First-principles data

Q: What does HSE give for CuZnP2O7 (P-1, #2)?
A: The computed minimum vertical gap between the valence and conduction bands is 4.20 eV.

Q: What does r2SCAN + SOC give for holes in Cu3Mg2SbO6 (R-3c) (remark: The undoped crystal's own electrons and holes change the coefficient by 10 μV/K or more up to 10¹⁸ per cm³ at 900 K, and the second set's often at heavier doping and lower temperature too. Those values hang on the gap, and on giving electrons and holes the same relaxation time. r2SCAN usually makes a gap too narrow. HSE06 gives these bands a gap of 2.50 eV)?
A: The Seebeck coefficient S at T = 900 K and doping concentration 1e+18 cm⁻³ is 866 μV/K, the Seebeck coefficient S at T = 900 K and doping concentration 1e+19 cm⁻³ is 692 μV/K, the Seebeck coefficient S at T = 900 K and doping concentration 1e+20 cm⁻³ is 494 μV/K and the Seebeck coefficient S at T = 900 K and doping concentration 1e+21 cm⁻³ is 293 μV/K.

Task: estimate the r2SCAN+rVV10 result for K3GdBr3Cl3 (R3, #146).
Answer: magnetic moment on the gadolinium atom 6.95 μB

Task: estimate the r²SCAN result for AgSn5 intermetallic (Cmmm, #65).
Answer: PDOS(E_F) of silver 4d orbitals per eV per atom of Ag 0.050, PDOS(E_F) of tin 5s orbitals per eV per atom of Sn 0.076 and PDOS(E_F) of tin 5p orbitals per eV per atom of Sn 0.41